Simulation summary

DFT-r2SCAN predicts that ThPd$_2$Si$_2$ (space group I4/mmm) has a unit cell volume (Z = 2) of 178.4 Å³.
SevenNet-l3i5 (machine-learned potential) predicts that Cu$_4$InGa$_3$O$_8$ (space group P$\bar{3}$m1) has a cell volume (16 atoms) of 192.8 Å³.
CHGNet 0.3.0 (machine-learned potential) gives GaAlP$_2$ (space group P$\bar{4}$m2) a cell volume V of 83.60 Å³ and a number of formula units Z of 1.
PET-OMat-S (machine-learned potential) predicts that Pd$_4$AuCuSn$_2$ (space group Amm2) has a volume of the conventional unit cell (Z = 2) of 265.7 Å³.